Q: What does r²SCAN give for intermetallic Ag8Zn (I4/mmm)?
A: The stiffness matrix element C11 is 155 GPa, the stiffness matrix element C12 is 66.2 GPa, the stiffness matrix element C13 is 95.2 GPa, the stiffness matrix element C33 is 125 GPa, the stiffness matrix element C44 is 44.9 GPa and the stiffness matrix element C66 is 14.5 GPa.

Task: estimate the r²SCAN result for DyMoO4Br (P-1).
Answer: stiffness matrix element C11 81.0 GPa, stiffness matrix element C12 2.0 GPa, stiffness matrix element C13 32.8 GPa, stiffness matrix element C22 120 GPa, stiffness matrix element C23 17.1 GPa and stiffness matrix element C33 117 GPa

Q: What does r²SCAN give for CuAu2PS4 (P1)?
A: The stiffness matrix element C45 is 3.4 GPa, the stiffness matrix element C46 is 1.5 GPa and the stiffness matrix element C56 is 3.5 GPa.

Q: What does r²SCAN give for Ca5NbN5 (Cm)?
A: The stiffness matrix element C11 is 149 GPa, the stiffness matrix element C12 is 61.4 GPa, the stiffness matrix element C13 is 58.9 GPa, the stiffness matrix element C22 is 162 GPa, the stiffness matrix element C23 is 58.1 GPa and the stiffness matrix element C33 is 174 GPa.

Task: estimate the r²SCAN result for silver scandium sulfide (AgScS2) (P-3m1).
Answer: stiffness matrix element C11 133 GPa, stiffness matrix element C12 54.2 GPa, stiffness matrix element C13 49.2 GPa, stiffness matrix element C33 128 GPa, stiffness matrix element C44 6.9 GPa and stiffness matrix element C14 4.2 GPa

Q: What does r²SCAN give for Ni4IrPt4 (I4/mmm)?
A: The stiffness matrix element C11 is 366 GPa, the stiffness matrix element C12 is 185 GPa, the stiffness matrix element C13 is 196 GPa, the stiffness matrix element C33 is 317 GPa, the stiffness matrix element C44 is 133 GPa and the stiffness matrix element C66 is 74.5 GPa.

Q: What does r²SCAN give for CsHIF7 (P-1)?
A: The stiffness matrix element C24 is 0.3 GPa, the stiffness matrix element C25 is 1.4 GPa, the stiffness matrix element C26 is -1.9 GPa, the stiffness matrix element C34 is 1.3 GPa, the stiffness matrix element C35 is 0.1 GPa and the stiffness matrix element C36 is 0.1 GPa.

Task: estimate the r2SCAN+U result for KCr3(SO4)2(OH)6 (R-3m).
Answer: stiffness matrix element C11 160 GPa, stiffness matrix element C12 44.0 GPa, stiffness matrix element C13 26.6 GPa, stiffness matrix element C33 62.7 GPa, stiffness matrix element C44 37.9 GPa and stiffness matrix element C14 -1.4 GPa

Task: estimate the r²SCAN result for intermetallic Sc6Ag5In (Cmmm).
Answer: stiffness matrix element C11 142 GPa, stiffness matrix element C12 41.7 GPa, stiffness matrix element C13 74.3 GPa, stiffness matrix element C22 144 GPa, stiffness matrix element C23 72.4 GPa and stiffness matrix element C33 110 GPa

Q: What does r2SCAN+U give for strontium nickel fluoride (SrNi2F8) (C2)?
A: The stiffness matrix element C46 is -7.6 GPa.

Q: What does r²SCAN give for yttrium cobalt silicide (YCoSi2) (Cmcm)?
A: The stiffness matrix element C11 is 201 GPa, the stiffness matrix element C12 is 89.1 GPa, the stiffness matrix element C13 is 68.6 GPa, the stiffness matrix element C22 is 230 GPa, the stiffness matrix element C23 is 112 GPa and the stiffness matrix element C33 is 234 GPa.

Q: What does r²SCAN give for CuP4O11 (P-1)?
A: The stiffness matrix element C45 is 1.0 GPa, the stiffness matrix element C46 is -0.4 GPa and the stiffness matrix element C56 is -3.8 GPa.

Q: What does r2SCAN+rVV10 give for RbBSe3 (P21/c)?
A: The stiffness matrix element C11 is 27.7 GPa, the stiffness matrix element C12 is 11.7 GPa, the stiffness matrix element C13 is 11.4 GPa, the stiffness matrix element C22 is 33.1 GPa, the stiffness matrix element C23 is 8.4 GPa and the stiffness matrix element C33 is 55.6 GPa.

Q: What does r²SCAN give for YCu4Ge2 (Cmmm)?
A: The stiffness matrix element C11 is 204 GPa, the stiffness matrix element C12 is 102 GPa, the stiffness matrix element C13 is 46.0 GPa, the stiffness matrix element C22 is 166 GPa, the stiffness matrix element C23 is 97.7 GPa and the stiffness matrix element C33 is 200 GPa.

Task: estimate the r²SCAN result for Sc4CoRu3 (I4/mmm).
Answer: stiffness matrix element C11 208 GPa, stiffness matrix element C12 114 GPa, stiffness matrix element C13 77.1 GPa, stiffness matrix element C33 229 GPa, stiffness matrix element C44 47.9 GPa and stiffness matrix element C66 83.9 GPa

Q: What does r²SCAN give for barium lithium orthosilicate (P63cm)?
A: The stiffness matrix element C11 is 139 GPa, the stiffness matrix element C12 is 58.7 GPa, the stiffness matrix element C13 is 57.3 GPa, the stiffness matrix element C33 is 116 GPa and the stiffness matrix element C44 is 48.2 GPa.

Q: What does r2SCAN+U give for ZnFeGe2O6 (C2/c)?
A: The stiffness matrix element C11 is 202 GPa, the stiffness matrix element C12 is 77.6 GPa, the stiffness matrix element C13 is 77.7 GPa, the stiffness matrix element C22 is 178 GPa, the stiffness matrix element C23 is 97.8 GPa and the stiffness matrix element C33 is 244 GPa.

Task: estimate the r²SCAN result for palladium rhodium germanide (Pd2RhGe) (Fmmm).
Answer: stiffness matrix element C44 50.5 GPa, stiffness matrix element C55 61.0 GPa and stiffness matrix element C66 65.4 GPa

Q: What does r2SCAN+rVV10 give for Sb2S3 (C2/m)?
A: The stiffness matrix element C46 is 0.7 GPa.

Task: estimate the r2SCAN+rVV10 result for C12H7BrN2O2S (P-1).
Answer: stiffness matrix element C45 0.3 GPa, stiffness matrix element C46 1.5 GPa and stiffness matrix element C56 -1.0 GPa

Q: What does r²SCAN give for titanium carbide (Ti3C2) (C2/m)?
A: The stiffness matrix element C11 is 382 GPa, the stiffness matrix element C12 is 88.9 GPa, the stiffness matrix element C13 is 81.9 GPa, the stiffness matrix element C22 is 393 GPa, the stiffness matrix element C23 is 82.2 GPa and the stiffness matrix element C33 is 364 GPa.

Q: What does r²SCAN give for intermetallic MnIr3Al2 (P4/mmm)?
A: The stiffness matrix element C11 is 387 GPa, the stiffness matrix element C12 is 169 GPa, the stiffness matrix element C13 is 166 GPa, the stiffness matrix element C33 is 368 GPa, the stiffness matrix element C44 is 146 GPa and the stiffness matrix element C66 is 144 GPa.

Q: What does r²SCAN give for intermetallic Sc5Pt6In (Immm)?
A: The stiffness matrix element C44 is 54.9 GPa, the stiffness matrix element C55 is 26.5 GPa and the stiffness matrix element C66 is 44.0 GPa.

Q: What does r²SCAN give for Zr4CuSi4 (C2/m)?
A: The stiffness matrix element C44 is 121 GPa, the stiffness matrix element C55 is 91.7 GPa, the stiffness matrix element C66 is 97.2 GPa, the stiffness matrix element C15 is -1.3 GPa, the stiffness matrix element C25 is -1.4 GPa and the stiffness matrix element C35 is 16.9 GPa.